First-principles data

Within r2SCAN with spin–orbit coupling, electrons in Bi₂O₂S in I4/mmm, tetragonal (remark: The undoped crystal's own electrons and holes change the coefficient by 10 μV/K or more up to 10¹⁸ per cm³ at 900 K, and the second set's often at heavier doping and lower temperature too. Those values hang on the gap, and on giving electrons and holes the same relaxation time. r2SCAN usually makes a gap too narrow. HSE06 gives these bands a gap of 1.27 eV) is found to have a maximum power factor divided by relaxation time at 300 K with a Seebeck coefficient magnitude of at least 100 μV/K of 2.2 ×10¹⁰ W/(m K² s), a maximum power factor divided by relaxation time at 600 K with a Seebeck coefficient magnitude of at least 100 μV/K of 6.8 ×10¹⁰ W/(m K² s) and a maximum power factor divided by relaxation time at 900 K with a Seebeck coefficient magnitude of at least 100 μV/K of 26 ×10¹⁰ W/(m K² s).
Within r2SCAN with spin–orbit coupling, electrons in BaGa₂H₂ in P3̄m1, trigonal (remark: The undoped crystal's own electrons and holes change the coefficient by 10 μV/K or more up to 10²⁰ per cm³ at 300 K, up to 10²⁰ at 600 K and up to 10²⁰ at 900 K, and the second set's often at heavier doping and lower temperature too. Those values hang on the overlap, and on giving electrons and holes the same relaxation time. r2SCAN can close a real gap. HSE06 gives these bands no gap) is found to have a peak τ-scaled power factor σS²/τ at 300 K of 5.2 ×10¹⁰ W/(m K² s), a peak τ-scaled power factor σS²/τ at 600 K of 20 ×10¹⁰ W/(m K² s) and a peak τ-scaled power factor σS²/τ at 900 K of 41 ×10¹⁰ W/(m K² s).
Electrons in Ba₄AgAuO₆ in Cmcm, orthorhombic was studied in r2SCAN with spin–orbit coupling, where its peak τ-scaled power factor σS²/τ at 300 K equals 10 ×10¹⁰ W/(m K² s), its peak τ-scaled power factor σS²/τ at 600 K equals 14 ×10¹⁰ W/(m K² s) and its peak τ-scaled power factor σS²/τ at 900 K equals 13 ×10¹⁰ W/(m K² s).
Electrons in AgAsTeO₆ in P3̄1c, trigonal was studied in r2SCAN with spin–orbit coupling (remark: The undoped crystal's own electrons and holes change the coefficient by 10 μV/K or more up to 10¹⁸ per cm³ at 900 K, and the second set's often at heavier doping and lower temperature too. Those values hang on the gap, and on giving electrons and holes the same relaxation time. r2SCAN usually makes a gap too narrow. HSE06 gives these bands a gap of 2.06 eV), where its peak τ-scaled power factor σS²/τ at 300 K equals 2.5 ×10¹⁰ W/(m K² s), its peak τ-scaled power factor σS²/τ at 600 K equals 7.0 ×10¹⁰ W/(m K² s) and its peak τ-scaled power factor σS²/τ at 900 K equals 13 ×10¹⁰ W/(m K² s).
Within r2SCAN with spin–orbit coupling, electrons in Mg6Bi2PN in Fm-3m (remark: The undoped crystal's own electrons and holes change the coefficient by 10 μV/K or more up to 10¹⁸ per cm³ at 900 K, and the second set's often at heavier doping and lower temperature too. Those values hang on the gap, and on giving electrons and holes the same relaxation time. r2SCAN usually makes a gap too narrow. HSE06 gives these bands a gap of 0.61 eV) is found to have a maximum power factor divided by relaxation time at 600 K with a Seebeck coefficient magnitude of at least 100 μV/K of 26 ×10¹⁰ W/(m K² s).
Within HSE06 with spin–orbit coupling, holes in Sr₂VN₃ in Cmce, orthorhombic is found to have a peak τ-scaled power factor σS²/τ at 300 K of 14 ×10¹⁰ W/(m K² s), a peak τ-scaled power factor σS²/τ at 600 K of 26 ×10¹⁰ W/(m K² s) and a peak τ-scaled power factor σS²/τ at 900 K of 34 ×10¹⁰ W/(m K² s).
Within r2SCAN with spin–orbit coupling, holes in ScCuSi in Pnma (remark: The undoped crystal's own electrons and holes change the coefficient by 10 μV/K or more up to 10²¹ per cm³ at 300 K, up to 10²¹ at 600 K and up to 10²¹ at 900 K, and the second set's often at heavier doping and lower temperature too. Those values hang on the overlap, and on giving electrons and holes the same relaxation time. r2SCAN can close a real gap. HSE06 gives these bands no gap) is found to have a peak τ-scaled power factor σS²/τ at 300 K of 1.3 ×10¹⁰ W/(m K² s), a peak τ-scaled power factor σS²/τ at 600 K of 2.8 ×10¹⁰ W/(m K² s) and a peak τ-scaled power factor σS²/τ at 900 K of 3.1 ×10¹⁰ W/(m K² s).
Within r2SCAN with spin–orbit coupling, electrons in chalcopyrite MgGeSb₂ (remark: The undoped crystal's own electrons and holes change the coefficient by 10 μV/K or more up to 10¹⁸ per cm³ at 600 K and up to 10¹⁹ at 900 K, and the second set's often at heavier doping and lower temperature too. Those values hang on the gap, and on giving electrons and holes the same relaxation time. r2SCAN usually makes a gap too narrow. HSE06 gives these bands a gap of 0.87 eV) is found to have a peak τ-scaled power factor σS²/τ at 300 K of 22 ×10¹⁰ W/(m K² s), a peak τ-scaled power factor σS²/τ at 600 K of 54 ×10¹⁰ W/(m K² s) and a peak τ-scaled power factor σS²/τ at 900 K of 75 ×10¹⁰ W/(m K² s).